According to PET-OMat-S (machine-learned potential), V9Re4 [R-3m, #166] has a lowest zone-center optical phonon frequency (negative if imaginary) of 58.25 cm⁻¹.